First-principles data

Crystal	Symmetry	System	Theory	Result
In<sub>3</sub>BAsSb<sub>3</sub>	R3m, No. 160	-	DFT (PBEsol)	lowest ω<sub>opt</sub>(Γ) (< 0 if imaginary) 29.11 1/cm
Sr<sub>3</sub>AlP<sub>3</sub>	Cmce, No. 64	point defect P<sub>Al</sub>	DD-RSH-CAM	trap level E<sub>t</sub> − E<sub>v</sub> (2+/0) 1.12 eV; trap depth E<sub>c</sub> − E<sub>t</sub> (2+/0) 0.88 eV; trap level E<sub>t</sub> − E<sub>v</sub> (0/-) 1.85 eV; trap depth E<sub>c</sub> − E<sub>t</sub> (0/-) 0.16 eV; trap level E<sub>t</sub> − E<sub>v</sub> (-/2-) 1.99 eV; trap depth E<sub>c</sub> − E<sub>t</sub> (-/2-) 0.02 eV
Rb3YNp2Te6	C2/m	-	r2SCAN+rVV10	electron DOS effective mass 1.4 mₑ; effective density of states in the conduction band at room temperature 4.3e+19 per cm³; separation between the lowest conduction band and the next one of the same spin 0.08 eV; effective mass (holes) 2.7 mₑ; m*<sub>DOS</sub>,h 2.1 mₑ; effective valence band density of states (300 K) 7.5e+19 per cm³
C<sub>4</sub>H<sub>4</sub>BrN<sub>2</sub>NaO<sub>3</sub>	C2/c, No. 15	point defect V<sub>N</sub>, 8f (0.25, 0.49, 0.99), at equilibrium with the competing phases the host would decompose into	r2SCAN+rVV10 with HSE06 band edges	defect formation energy with E<sub>F</sub> halfway between the VBM and CBM 2.39 eV
Sc<sub>8</sub>As<sub>3</sub>PTe<sub>4</sub>	R-3m, No. 166	-	r2SCAN meta-GGA	minimum Sc–P interatomic distance 2.65 Å; minimum Sc–As interatomic distance 2.70 Å; minimum Sc–Te interatomic distance 2.98 Å
ordered MnPd<sub>2</sub>Si<sub>0.5</sub>Ge<sub>0.5</sub>	Amm2, No. 38	opposite spins on successive (010) layers	DFT (PBEsol)	theoretical density 9.147 g cm⁻³; average distance from each atom to its closest neighbor 2.499 Å
Sr2Zn3Sn	Fmmm	-	r2SCAN meta-GGA	density of states at the Fermi level with spin-orbit coupling 0.53 per eV per atom
CuAu<sub>2</sub>F<sub>12</sub>	C2/c, No. 15	-	r2SCAN meta-GGA	magnetic moment on the copper atom 0.79 Bohr magnetons
ScHfCuZn	P4mm, No. 99	-	DFT (PBEsol)	E<sub>f</sub> -0.2 eV per atom
La<sub>2</sub>Ni<sub>3</sub>IrGe<sub>4</sub>	P-4m2, No. 115	-	r2SCAN meta-GGA	density of states at the Fermi level with spin-orbit coupling 0.49 per eV per atom
Li<sub>8</sub>FeCo<sub>7</sub>Ge<sub>8</sub>	P-4m2, No. 115	-	r2SCAN meta-GGA	E<sub>f</sub> -0.2 eV per atom
Sr3CaNi2W2O12	P1	-	r2SCAN+U and HSE06	highest polar LO phonon frequency 843 1/cm